Simulation summary

We ran r²SCAN on Co12Ce2Si7 (No. 174) and found that its unit-cell volume is 263.8 Å³ and its number of formula units Z is 1.
When Ge5S3Se2 (No. 166) is calculated with PBEsol0, the unit cell volume (hexagonal axes) is 598.7 Å³ and the number of atoms in the cell is 30.
We ran PBEsol on SrHfPd2 (P4/mmm) and found that its volume of the conventional unit cell (4 atoms) is 84.63 Å³ and its volume per atom is 21.16 Å³.
We ran r²SCAN on InAuAg2Ca4 (No. 166) and found that its cell volume (hexagonal axes, Z = 3) is 608.2 Å³.
We ran PET-MAD-S 1.6+D3(BJ) (machine-learned potential) on BiSe2S3F (P1) and found that its unit-cell volume is 172.0 Å³, its number of formula units Z is 1 and its volume per atom is 24.58 Å³.
When Al3Pt4Ge (No. 6) is calculated with PBEsol, the unit cell volume is 125.9 Å³ and the number of atoms in the cell is 8.
We ran LDA on SiSb2 (No. 205) and found that its volume of the unit cell is 284.5 Å³, its number of formula units Z is 4 and its volume per atom is 23.71 Å³.
When Pb2Si3Ge5 (No. 119) is calculated with PBEsol, the cell volume is 497.8 Å³ and the number of formula units Z is 2.
When C14H20MnN2S10 (P-1) is calculated with rVV10, the unit-cell volume is 602.2 Å³ and the number of formula units Z is 1.
When Ag2SCl6 (C2/m) is calculated with HSE06, the cell volume V is 442.4 Å³ and the number of atoms in the cell is 18.
We ran r²SCAN on MnCrAs2 (No. 164) and found that its unit cell volume is 69.52 Å³ and its number of formula units Z is 1.
When Cu2SiCl6 (No. 146) is calculated with rVV10, the unit-cell volume (hexagonal axes) is 570.5 Å³ and the number of formula units Z is 3.
We ran r2SCAN+SOC on GaZn2Cd (No. 123) and found that its unit cell volume (Z = 1) is 70.84 Å³.
When IrLaSi (No. 198) is calculated with PBE, the unit-cell volume (Z = 4) is 265.8 Å³ and the volume per atom is 22.15 Å³.
When Fe5O8 (No. 212) is calculated with r²SCAN, the cell volume (52 atoms) is 564.7 Å³.
We ran r2SCAN+SOC on VIr2Zn (P4/mmm) and found that its volume of the conventional unit cell is 54.74 Å³ and its number of atoms in the cell is 4.
When Cu2HgSnTe4 (I-4) is calculated with r²SCAN, the unit-cell volume is 483.8 Å³ and the number of atoms in the cell is 16.
When Ir6RuTi (No. 225) is calculated with r²SCAN, the unit cell volume (32 atoms) is 452.5 Å³.
When CsScSe2O6 (No. 62) is calculated with HSE06, the cell volume V is 718.0 Å³, the number of atoms in the cell is 40 and the volume per atom is 17.95 Å³.
When Ga2InTeSe2 (No. 156) is calculated with PET-OMAD-S+D3(BJ) (machine-learned potential), the volume of the conventional unit cell (Z = 2) is 312.0 Å³ and the volume per atom is 26.00 Å³.
We ran AM05 on NiMgSi (No. 129) and found that its cell volume V (Z = 2) is 89.23 Å³ and its volume per atom is 14.87 Å³.
We ran WC on rhombohedral SnCdO3 and found that its conventional cell volume (hexagonal axes) is 396.8 Å³ and its number of formula units Z is 6.
We ran PBE on Bi2Co3S2 (No. 12) and found that its unit cell volume is 516.1 Å³ and its number of formula units Z is 4.
We ran r²SCAN on TlCu3Sc2S5 (Cmcm) and found that its conventional cell volume (44 atoms) is 811.4 Å³.
We ran PBEsol+D3(BJ) on Mg3CTe (No. 221) and found that its conventional cell volume (5 atoms) is 86.79 Å³ and its volume per atom is 17.36 Å³.
When Co5IrTaTi (No. 25) is calculated with r²SCAN, the unit cell volume (8 atoms) is 95.79 Å³ and the volume per atom is 11.97 Å³.
We ran PBE on V5Pd9As7 (Amm2) and found that its volume of the conventional unit cell (42 atoms) is 658.6 Å³.
We ran r2SCAN+rVV10 on CuLiTe (No. 129) and found that its unit cell volume (6 atoms) is 121.6 Å³.
When GdMo2Os4Fe6 (Immm) is calculated with PBE+U, the cell volume is 387.4 Å³ and the number of formula units Z is 2.
We ran r²SCAN on K2ZnN12 (No. 121) and found that its cell volume V (30 atoms) is 515.1 Å³.
When BeLiAs (No. 129) is calculated with r²SCAN, the unit cell volume (Z = 2) is 86.52 Å³.
We ran PBE on NbTaCu2O6 (No. 146) and found that its unit cell volume (hexagonal axes) is 339.1 Å³ and its number of formula units Z is 3.